Computed values

At the DFT (PBEsol) level, ζ-Ta4C3 shows a DOS within ~0.2 eV of EF of 0.304 states/eV per atom.
At the DFT (r2SCAN) level, LaSi2Ge2 (space group P-3m1) shows a DOS within ~0.2 eV of EF of 0.524 states/eV per atom, a Voigt–Reuss–Hill shear modulus of 29.56 GPa, a Young's modulus E in the Hill approximation of 78.03 GPa, an elastic stiffness c11 of 96.95 GPa, an elastic stiffness c12 of 72.15 GPa and an elastic stiffness c13 of 48.46 GPa.
At the DFT (PBEsol) level, CdPtInPb (space group F-43m) shows a DOS within ~0.2 eV of EF of 0.512 states/eV per atom and a mean magnitude of the group velocity on the Fermi surface of 9.533 10⁵ m/s.
According to DFT (PBEsol), NbTi2CN2 (space group I4mm) has a DOS within ~0.2 eV of EF of 0.318 states/eV per atom, a Voigt–Reuss–Hill shear modulus of 191.0 GPa, a Young's modulus E in the Hill approximation of 471.8 GPa, an elastic stiffness c11 of 545.4 GPa, an elastic stiffness c12 of 254.8 GPa and an elastic stiffness c13 of 119.5 GPa.
At the DFT (PBEsol) level, rock-salt hafnium monocarbide shows a DOS within ~0.2 eV of EF of 0.143 states/eV per atom, a Voigt–Reuss–Hill shear modulus of 193.4 GPa, a Young's modulus E in the Hill approximation of 463.0 GPa, an elastic stiffness c11 of 552.4 GPa, an elastic stiffness c12 of 105.6 GPa and an elastic stiffness c44 of 175.7 GPa. Experimentally, it has a shear modulus of 193 GPa (300 K), a Young's modulus of 400 GPa (293 K), a C11 of 500 GPa (B1 NaCl, 298 K), a C12 of 114 GPa (B1 NaCl, 298 K) and a C44 of 180 GPa (B1 NaCl, 298 K).
At the DFT (r2SCAN) level, C15 W2Hf (space group Fd-3m) shows a DOS within ~0.2 eV of EF of 0.392 states/eV per atom.
According to DFT (LDA), Al2Ti4CN (space group P-3m1) has a DOS within ~0.2 eV of EF of 0.441 states/eV per atom.
At the PBEsol+SOC level, potassium metal (space group Im-3m) shows a DOS within ~0.2 eV of EF of 0.753 states/eV per atom and a mean magnitude of the group velocity on the Fermi surface of 8.128 10⁵ m/s.
At the DFT (LDA) level, NbTiC2 (space group P4/mmm) shows a DOS within ~0.2 eV of EF of 0.313 states/eV per atom and a mean magnitude of the group velocity on the Fermi surface of 6.472 10⁵ m/s.
At the DFT (PBE) level, WTiN (space group Pmn21) (on the lattice of ZrTiN) shows a DOS within ~0.2 eV of EF of 0.673 states/eV per atom.
At the optB88-vdW level, GaScIn2N4 (space group I-4m2) shows a DOS within ~0.2 eV of EF of 0.013 states/eV per atom.
At the DFT (PBE) level, TaGa3 (space group I4/mmm) (on the lattice of TaAl3) shows a DOS within ~0.2 eV of EF of 0.227 states/eV per atom.
At the DFT (PBE) level, Cu3Pt3Co (space group Imm2) ((001) in-plane biaxial strain of +2.25%, no out-of-plane cell relaxation) shows a DOS within ~0.2 eV of EF of 1.173 states/eV per atom, a spin polarisation near the Fermi level of -42.53 % and a max. atomic spin moment ms of 1.849 μB.
At the DFT (PBEsol) level, TaZrC2 (space group P4/mmm) shows a DOS within ~0.2 eV of EF of 0.283 states/eV per atom, a mean magnitude of the group velocity on the Fermi surface of 7.426 10⁵ m/s, a Voigt–Reuss–Hill shear modulus of 211.9 GPa, a Young's modulus E in the Hill approximation of 511.1 GPa, an elastic stiffness c11 of 547.4 GPa and an elastic stiffness c12 of 196.8 GPa.
According to DFT (r2SCAN), half-Heusler PtMgSb (space group F-43m) has a DOS within ~0.2 eV of EF of 0.390 states/eV per atom and a mean magnitude of the group velocity on the Fermi surface of 8.494 10⁵ m/s.
According to AM05, TiNbCN (space group P3m1) (constrained to the NbMoCN lattice) has a DOS within ~0.2 eV of EF of 0.605 states/eV per atom and a mean magnitude of the group velocity on the Fermi surface of 3.145 10⁵ m/s.